Ta3As5 [Pmmm]; PBE; conventional cell volume: 138.3 Å³; number of formula units Z: 1
C15b MgYNi4; HSEsol; cell volume V: 324.8 Å³; number of atoms in the cell: 24